Calculated properties

Task: estimate the r²SCAN+rVV10 result for GaNaTe₃ (Pnma, orthorhombic).
Answer: unit-cell volume (Z = 4) 647.8 Å³ and volume per atom 32.39 Å³

Task: estimate the PET-OMAD-S (machine-learned potential) result for AgCs₂H₆Rh (P3̄m1, trigonal).
Answer: unit cell volume (Z = 1) 172.6 Å³

Task: estimate the PET-MAD-S 1.6 (machine-learned potential) result for AlGa₂NP₂ (Imm2, orthorhombic).
Answer: volume of the unit cell (12 atoms) 200.3 Å³

Task: estimate the MS-PBEl result for ScZr3S (Pm-3m).
Answer: conventional cell volume (Z = 1) 116.1 Å³

Q: What does r²SCAN+rVV10 give for B₁₂C₂Mg (Imma, orthorhombic)?
A: The unit-cell volume is 433.8 Å³, the number of formula units Z is 4 and the volume per atom is 7.230 Å³.

Q: What does GGA-PBE give for TaMoCo6 (P4/mmm)?
A: The volume of the unit cell is 93.88 Å³ and the number of formula units Z is 1.

Q: What does GGA-PBE give for CrLiMnO₄ (Imma, orthorhombic)?
A: The conventional cell volume (Z = 4) is 277.2 Å³.

Q: What does GGA-PBEsol give for CaCdSb₂Zn (P3m1, trigonal)?
A: The cell volume V (Z = 1) is 131.7 Å³.

Task: estimate the HISS result for Rh₃Sb (Pm3̄m, cubic).
Answer: unit cell volume 58.75 Å³ and number of formula units Z 1

Q: What does GGA-PBEsol give for Al₂CoNi₃ (P4mm, tetragonal)?
A: The cell volume V (6 atoms) is 67.11 Å³.

Q: What does CHGNet 0.3.0 (machine-learned potential) give for BrNNaTi (R3m, rhombohedral)?
A: The unit cell volume (hexagonal axes, 12 atoms) is 197.4 Å³.

Q: What does PET-OMAD-S (machine-learned potential) give for In₂N₄ScY (Cm, monoclinic)?
A: The unit-cell volume is 202.5 Å³, the number of formula units Z is 2 and the volume per atom is 12.66 Å³.

Task: estimate the LDA result for CsH₃Mg (R3̄m, rhombohedral).
Answer: unit cell volume (hexagonal axes) 687.7 Å³ and number of formula units Z 9

Q: What does r²SCAN give for MnN (I4/m, tetragonal)?
A: The unit cell volume (16 atoms) is 168.9 Å³.

Q: What does GGA-PBEsol give for 3C-GaP?
A: The unit cell volume (8 atoms) is 160.8 Å³.

Q: What does r²SCAN give for Au₃Zr₅ (P4/mmm, tetragonal)?
A: The volume of the conventional unit cell (8 atoms) is 166.6 Å³.

Q: What does r²SCAN give for Au₂LaSi₂ (P4/nmm, tetragonal)?
A: The conventional cell volume is 197.1 Å³ and the number of formula units Z is 2.

Task: estimate the r²SCAN result for Ba3Au8Sn3 (C2/m).
Answer: unit cell volume (28 atoms) 707.8 Å³ and volume per atom 25.28 Å³

Task: estimate the LDA result for rock-salt InN (Fm-3m).
Answer: unit-cell volume 99.20 Å³ and number of atoms in the cell 8

Task: estimate the PET-OMat-S (machine-learned potential) result for LiBiI4 (Imma).
Answer: conventional cell volume (Z = 4) 979.2 Å³

Task: estimate the r²SCAN+rVV10 result for Bi₄SiTe₇ (P3̄m1, trigonal).
Answer: cell volume V (Z = 1) 398.9 Å³

Task: estimate the PBE+U result for Ba₃Cr₂O₁₄Si₄ (C2, monoclinic).
Answer: cell volume V 629.7 Å³ and number of formula units Z 2

Q: What does PET-OMAD-S (machine-learned potential) give for CsH₂KPd (I4mm, tetragonal)?
A: The conventional cell volume is 235.8 Å³ and the number of atoms in the cell is 10.

Q: What does HSE give for Hg2Mg5S4Se3 (R3m)?
A: The unit cell volume (hexagonal axes, 42 atoms) is 1055 Å³.

Q: What does rVV10 give for HfSe₃TeZr (P3m1, trigonal)?
A: The volume of the conventional unit cell is 163.4 Å³, the number of atoms in the cell is 6 and the volume per atom is 27.24 Å³.

Task: estimate the HSE result for Ba₈OS₇ (P3̄m1, trigonal).
Answer: unit cell volume 493.4 Å³ and number of formula units Z 1

Task: estimate the r²SCAN result for AsNdNi (P6₃/mmc, hexagonal).
Answer: volume of the unit cell (6 atoms) 117.2 Å³

Task: estimate the HSE result for CeO₄Th (R3̄m, rhombohedral).
Answer: volume of the unit cell (hexagonal axes) 248.2 Å³ and number of formula units Z 3

Q: What does SevenNet-l3i5 (machine-learned potential) give for rock-salt NZr (Fm3̄m, cubic)?
A: The conventional cell volume is 98.27 Å³ and the number of atoms in the cell is 8.

Q: What does r²SCAN give for AlCuSTe (Cc, monoclinic)?
A: The unit cell volume (16 atoms) is 359.4 Å³.

Task: estimate the PET-OMAD-S (machine-learned potential) result for CuInSSe (Cc, monoclinic).
Answer: cell volume V (16 atoms) 357.5 Å³

Q: What does r²SCAN give for Ba₂Cu₄DyO₈ (Cmmm, orthorhombic)?
A: The unit cell volume is 402.3 Å³ and the number of formula units Z is 2.